{"compound": "KCu2TcBr8", "space_group": "P-1, No. 2", "method": "r2SCAN+rVV10", "effective hole mass 5° away from the [10−1] direction [m_e]": 3.0, "hole mass 13° off the (010) normal [m_e]": 7.8, "effective hole mass 25° away from the [101] direction [m_e]": 24}
{"compound": "Tl2YInCl6", "space_group": "R3, No. 146", "method": "r2SCAN+rVV10", "basal-plane hole effective mass [m_e]": 2.9, "effective mass of holes in the c direction [m_e]": 5.4}
{"compound": "CaAl3AmO7", "space_group": "P2_1, No. 4", "method": "r2SCAN meta-GGA", "m*_h,b [m_e]": 22, "effective hole mass parallel to a [m_e]": 48}
{"compound": "LaHICl", "space_group": "P6_3mc, No. 186", "method": "r2SCAN+rVV10", "basal-plane hole effective mass [m_e]": 1.4, "effective mass of holes in the c direction [m_e]": 10}
{"compound": "Cu2GaAlO4", "space_group": "P-3m1, No. 164", "method": "r2SCAN meta-GGA", "basal-plane hole effective mass [m_e]": 2.4, "effective mass of holes in the c direction [m_e]": 10}
{"compound": "CuBO2", "space_group": "I-42d, No. 122", "method": "r2SCAN meta-GGA", "basal-plane hole effective mass [m_e]": 6.6}
{"compound": "Tl2HAsO4", "space_group": "P1, No. 1", "method": "r2SCAN meta-GGA", "effective hole mass 7° away from the [101] direction [m_e]": 0.48, "effective mass of holes at 27° to the b-axis [m_e]": 1.1, "m_h* (28° from a*) [m_e]": 4.1}
{"compound": "Ca2LaRuO6", "space_group": "P-1, No. 2", "method": "r2SCAN meta-GGA", "effective hole mass 2° away from the [11−1] direction [m_e]": 2.9, "effective hole mass 4° away from the [111] direction [m_e]": 4.6, "effective hole mass 8° away from the [1−10] direction [m_e]": 17}
{"compound": "TbScS3", "space_group": "Pnma, No. 62", "method": "r2SCAN meta-GGA", "m*_h,b [m_e]": 0.29, "effective mass of holes in the c direction [m_e]": 1.4, "effective hole mass parallel to a [m_e]": 2.0}
{"compound": "Zr(O2)(SO4)", "space_group": "Pnma", "method": "r2SCAN meta-GGA", "m*_h,b [m_e]": 1.0}
{"compound": "Cd(VO)2(PO4)2", "space_group": "P2_1/c, No. 14", "method": "r2SCAN+U", "effective hole mass parallel to a [m_e]": 2.3}
{"compound": "(NH4)2CuCl4·2H2O", "space_group": "P4_2/mnm, No. 136", "method": "r2SCAN+rVV10", "basal-plane hole effective mass [m_e]": 4.7, "effective mass of holes in the c direction [m_e]": 9.6}
{"compound": "Ca2CdN2", "space_group": "I4/mmm, No. 139", "method": "r2SCAN meta-GGA", "basal-plane hole effective mass [m_e]": 0.76, "effective mass of holes in the c direction [m_e]": 4.2}
{"compound": "Sr3AgBiO6", "space_group": "R-3c", "method": "r2SCAN meta-GGA", "basal-plane hole effective mass [m_e]": 8.4, "effective mass of holes in the c direction [m_e]": 3.1}
{"compound": "Si(PO4)(OH)", "space_group": "C2/c", "method": "r2SCAN meta-GGA", "effective hole mass 9° away from the [10−1] direction [m_e]": 1.3, "m*_h,b [m_e]": 2.5, "effective hole mass 9° away from the [101] direction [m_e]": 3.0}
{"compound": "C14H13NO3S", "space_group": "P-1, No. 2", "method": "r2SCAN+rVV10", "hole effective mass at 8 degrees from the crystallographic a direction [m_e]": 16, "hole mass 8° off the (010) normal [m_e]": 19}